DFT results

the Dy-Bi compound Dy5Bi3 (Pnma, No. 62) was studied in r2SCAN+rVV10, where its states at Fermi level with spin-orbit coupling equals 0.69 per eV per atom. yttrium platinum indium silicide (Y2Pt3InSi4) (P-4m2, No. 115) was studied in r²SCAN, where its states at Fermi level with spin-orbit coupling equals 0.27 per eV per atom. platinum phosphide (Pt2P) (Cmc21, No. 36) was studied in r²SCAN, where its states at Fermi level with spin-orbit coupling equals 0.25 per eV per atom and its cohesive energy with spin-orbit coupling equals 4.88 eV/atom. plutonium telluride (PuTe3) (Cmcm, No. 63) was studied in r2SCAN+rVV10, where its states at Fermi level with spin-orbit coupling equals 0.65 per eV per atom. Within r²SCAN, ordered Hf0.5Zr0.5Al (Amm2, No. 38) is found to have a states at Fermi level with spin-orbit coupling of 0.55 per eV per atom and a cohesive energy with spin-orbit coupling of 5.18 eV/atom. Within r²SCAN, AuLa4GeO (Cmcm, No. 63) is found to have a states at Fermi level with spin-orbit coupling of 0.56 per eV per atom. the Pd-Pt-Cu compound Pd3PtCu12 (P4/mmm, No. 123) was studied in r²SCAN, where its states at Fermi level with spin-orbit coupling equals 0.39 per eV per atom. Within r²SCAN, lanthanum palladium silver antimonide (La2Pd4AgSb3) (P-4m2, No. 115) is found to have a states at Fermi level with spin-orbit coupling of 0.33 per eV per atom. Sb3Se4 (C2/m, No. 12) was studied in r2SCAN+rVV10, where its states at Fermi level with spin-orbit coupling equals 0.29 per eV per atom. the Rh-Zn-Sn compound Rh6Zn5Sn (Cmmm, No. 65) was studied in r²SCAN, where its states at Fermi level with spin-orbit coupling equals 0.34 per eV per atom. Within r²SCAN, the Rh-Pt-In compound RhPt5In2 (Pbam, No. 55) is found to have a states at Fermi level with spin-orbit coupling of 0.86 per eV per atom. Within r²SCAN, platinum nickel germanide (Pt2NiGe) (Fmmm, No. 69) is found to have a states at Fermi level with spin-orbit coupling of 0.24 per eV per atom. Within r²SCAN, the La-Au-In compound La4Au2In5 (P2/m, No. 10) is found to have a states at Fermi level with spin-orbit coupling of 0.72 per eV per atom. Within r²SCAN, the Co-Ni-Pt compound Co2Ni5Pt5 (C2/m, No. 12) is found to have a states at Fermi level with spin-orbit coupling of 0.88 per eV per atom and a cohesive energy with spin-orbit coupling of 4.92 eV/atom. Within r²SCAN, the Y-Cu-Au-Zn compound YCuAu4Zn2 (R-3m, No. 166) is found to have a states at Fermi level with spin-orbit coupling of 0.37 per eV per atom. Within r²SCAN, the Ti-Fe-Ir-Sn compound TiFeIrSn (F-43m, No. 216) is found to have a states at Fermi level with spin-orbit coupling of 0.35 per eV per atom. Within r²SCAN, Y2Au5Al3 (Cmc21) is found to have a states at Fermi level with spin-orbit coupling of 0.40 per eV per atom. Within r²SCAN, ZnCu2SbS4 (I-42m, No. 121) is found to have a states at Fermi level with spin-orbit coupling of 0.41 per eV per atom. nickel chromium telluride (NiCr2Te6) (P-31m, No. 162) was studied in r2SCAN+rVV10, where its states at Fermi level with spin-orbit coupling equals 0.40 per eV per atom. Within r²SCAN, IrGe2 (Pnnm) is found to have a states at Fermi level with spin-orbit coupling of 0.38 per eV per atom. Within r²SCAN, the Ta-Cr-Rh compound Ta6CrRh (I4/mmm, No. 139) is found to have a states at Fermi level with spin-orbit coupling of 0.59 per eV per atom and a cohesive energy with spin-orbit coupling of 6.86 eV/atom. Within r2SCAN+rVV10, barium magnesium bismuth antimonide (Ba3Mg2Bi2Sb2) (C2/m, No. 12) is found to have a states at Fermi level with spin-orbit coupling of 0.15 per eV per atom. VSbS2 (C2/c, No. 15) was studied in r²SCAN, where its states at Fermi level with spin-orbit coupling equals 0.36 per eV per atom. Y3Ir2Si4 (C2/m) was studied in r²SCAN, where its states at Fermi level with spin-orbit coupling equals 0.40 per eV per atom and its cohesive energy with spin-orbit coupling equals 5.85 eV/atom. the Mg-Ta-Al compound Mg16TaAl12 (I-43m, No. 217) was studied in r²SCAN, where its states at Fermi level with spin-orbit coupling equals 0.45 per eV per atom and its cohesive energy with spin-orbit coupling equals 2.68 eV/atom. Y6P2TeS3 (C2/m) was studied in r²SCAN, where its states at Fermi level with spin-orbit coupling equals 0.31 per eV per atom. scandium niobium telluride (ScNb4Te8) (P63/mmc, No. 194) was studied in r2SCAN+rVV10, where its states at Fermi level with spin-orbit coupling equals 0.40 per eV per atom. PTeO5 (Pnma, No. 62) was studied in r²SCAN, where its states at Fermi level with spin-orbit coupling equals 0.09 per eV per atom. Within r²SCAN, the Ta-Nb-Co compound Ta6NbCo6 (R-3m, No. 166) is found to have a states at Fermi level with spin-orbit coupling of 0.94 per eV per atom and a cohesive energy with spin-orbit coupling of 6.23 eV/atom. the La-Ag-Sn compound LaAg2Sn2 (C2/m, No. 12) was studied in r²SCAN, where its states at Fermi level with spin-orbit coupling equals 0.30 per eV per atom. Within r²SCAN, Ti4Rh5Pt4 (I4/m) is found to have a states at Fermi level with spin-orbit coupling of 0.65 per eV per atom and a cohesive energy with spin-orbit coupling of 5.87 eV/atom. Within r²SCAN, La2Pt4Ga3As (P-4m2) is found to have a states at Fermi level with spin-orbit coupling of 0.52 per eV per atom.